Computed values

Task: estimate the r2SCAN result for intermetallic ZrFeZn₁₁ (space group C2/m).
Answer: computed band gap 0.00 eV

Q: What does r2SCAN+U give for Mg6NiO8 (space group Fm-3m)?
A: The computed band gap is 2.06 eV.

Task: estimate the CAM-B3LYP result for CoSr₂BaSi₂O₈ (space group P3̄m1).
Answer: computed band gap 7.77 eV

Task: estimate the GW (G₀W₀@PBEsol) result for Cs₂SiF₆ (space group Fm3̄m) (biaxially strained by +1% in the (111) plane).
Answer: computed band gap 10.66 eV